Li₂VF₆ (P4₂/mnm, tetragonal)
functional: r²SCAN+U
bulk modulus: 57 GPa

Ti₃Ge (I4̄, tetragonal)
functional: DFT-LDA
bulk modulus: 139 GPa

CuCd₂GaS₄ (I4̄2m, tetragonal)
functional: r²SCAN
bulk modulus: 70 GPa

In₆LuScO₂ (Fm3̄m, cubic)
functional: GGA-PBEsol
bulk modulus: 70 GPa

Fe₄(PO₄)₃ (Cc, monoclinic)
functional: r²SCAN+U
bulk modulus: 122 GPa

PbGe₅Si₂ (Pmm2, orthorhombic)
functional: GGA-PBEsol
bulk modulus: 64 GPa

K₂HfNbO₆ (Fm3̄m, cubic)
functional: MACE-MPA-0 (machine-learned potential)
bulk modulus: 144 GPa

CaRu₂GeP (I4mm, tetragonal)
functional: r²SCAN
bulk modulus: 120 GPa

Sm2Be2GeO7 (P-421m)
functional: r²SCAN
bulk modulus: 164 GPa

niobium diboride (NbB₂) (P6₃/mmc, hexagonal), on the lattice of WB2
functional: HSE
bulk modulus: 379 GPa

Co₂PdTa₄S₁₂ (C2/m, monoclinic)
functional: r²SCAN+rVV10
bulk modulus: 45 GPa

TaCoGa₅ (P4/mmm, tetragonal)
functional: r²SCAN
bulk modulus: 137 GPa

MnSb₃ (Im3̄, cubic)
functional: r²SCAN+rVV10
bulk modulus: 42 GPa

paradamite (Zn₂(AsO₄)(OH))
functional: r²SCAN
bulk modulus: 68 GPa

CoAgSn₆ (R3̄, rhombohedral)
functional: DFT-LDA
bulk modulus: 69 GPa

LaIr4Ga6 (P-6m2)
functional: r²SCAN
bulk modulus: 162 GPa

Ba₂YGeS₅ (Cmc2₁, orthorhombic)
functional: r²SCAN+rVV10
bulk modulus: 46 GPa

Ba12Ni11O33 (R32)
functional: r²SCAN+U
bulk modulus: 100 GPa

Sc₂TiMn₃Si₃ (Amm2, orthorhombic)
functional: r²SCAN
bulk modulus: 100 GPa

zinc-blende GaAs (F-43m)
functional: PBE+D3
bulk modulus: 68 GPa
experiment: bulk modulus = 75.5 GPa

TaSe₂S (Cmcm, orthorhombic)
functional: r²SCAN+rVV10
bulk modulus: 46 GPa

Ba₂Ni₂As₂N (C2/m, monoclinic)
functional: r²SCAN
bulk modulus: 62 GPa

YPd₈ (I4/mmm, tetragonal)
functional: r²SCAN
bulk modulus: 159 GPa

BeZn3Cd2S4Se2 (P1)
functional: GGA-PBEsol
bulk modulus: 70 GPa

yttrium iron garnet (YIG)
functional: RPBE
bulk modulus: 133 GPa
experiment: bulk modulus = 163.97 GPa (garnet, cubic, 293 K, adiabatic, from single-crystal elastic constants, ultrasonic pulse)

TbAg₂Si₂ (I4/mmm, tetragonal)
functional: r²SCAN
bulk modulus: 108 GPa

CsK(H₆TeO₆)(SO₄) (P2₁/c, monoclinic)
functional: r²SCAN
bulk modulus: 29 GPa

NaCaLaBr₆ (P3, trigonal), on the lattice of NaPbLaBr6
functional: r²SCAN
bulk modulus: 30 GPa

Li₆Cd₂ZnSi₃Se₁₂ (Pc, monoclinic)
functional: r²SCAN+rVV10
bulk modulus: 38 GPa

CrTeS₄ (P2/m, monoclinic)
functional: r²SCAN+rVV10
bulk modulus: 39 GPa

Hg₃ZrSe₂Br₆ (P2₁/c, monoclinic)
functional: r²SCAN+rVV10
bulk modulus: 24 GPa

CoNi₅Al₆ (Cmmm, orthorhombic)
functional: r²SCAN
bulk modulus: 174 GPa